When AgAsSe2 (space group Cm) (no spin) is calculated with r2SCAN+rVV10, the formation energy is -0.10 eV per atom. As measured, AgAsSe2 (phase not stated) has a formation enthalpy of -54.4 kJ/mol (298 K, EMF).
When La3Cu4Ga7 (space group C2/m) is calculated with DFT (r2SCAN), the formation energy is -0.48 eV per atom.
We ran hybrid DFT (HSE06) on W2MoSe2Te4 (space group P3m1) (remark: doubtful: it includes the strain energy of another functional's geometry) and found that its formation energy is -0.29 eV per atom.
We ran DFT (r2SCAN) on Ba2MgH6 (space group P-3m1) and found that its formation energy is -0.57 eV per atom.